First-principles data

formula & space group & functional & Sommerfeld coefficient γ (r2SCAN, SOC-corrected where applicable) [mJ/(mol K²)] \\
\hline
orthorhombic Ni3ZnN & Cmcm & r²SCAN with the coupling to phonons & 4.82 \\
monoclinic Mg7Pd2Ga2 & C2/m & r²SCAN with the coupling to phonons & 9.31 \\